Calculations on La8Si5As [I-4, No. 82] with r2SCAN yield a unscreened plasma energy of free electrons of 1.37 eV, a lowest plasmon of 13.08 eV, a sunlight absorbed by an opaque piece of 53 %, a daylight through a 10 nm film of 31 %, a width of hyperbolic range of 0.00 eV and a mean interband ε2 from 800 to 2500 nm of 22.
With r2SCAN, we obtain for KH2PO4 [Fdd2, No. 43] (remark: signs depend on the cell's orientation) a piezoelectric strain coefficient (d15) of -0.1 pC/N, a piezoelectric strain coefficient (d24) of 0.5 pC/N, a piezoelectric strain coefficient (d31) of -1.7 pC/N, a piezoelectric strain coefficient (d32) of -1.6 pC/N and a piezoelectric strain coefficient (d33) of 2.1 pC/N.
Calculations on the (023) surface of Hf3NiO [Cmcm] (no spin) with r2SCAN yield a work function of 4.00 eV.
Calculations on the (331) surface of BaBi3 [Pm-3m] with r2SCAN+rVV10 yield a surface energy of 0.50 J/m2.
With PBEsol, we obtain for BaZnGa [Imm2, No. 44] a bulk modulus of 32 GPa.
Calculations on Ba3Mg7In2 [P2/m, No. 10] with r2SCAN yield a plasma frequency of 3.12 eV, a rms Fermi velocity of 4.45 ×10⁵ m/s, a resistivity times mean free path of 24.2 ×10⁻¹⁶ Ω m², a lowest plasma frequency of 2.22 eV, a highest plasma frequency of 3.49 eV and a resistivity times mean free path along best axis of 18.4 ×10⁻¹⁶ Ω m².
Calculations on Y2Zr2O7 [C2/m, No. 12] with r2SCAN yield an isochoric specific heat at 298 K of 0.456 J/(g K).
With r2SCAN, we obtain for La3FeInS7 [P63, No. 173] (remark: without LO-TO splitting) a highest zone-center phonon frequency of 357 cm-1.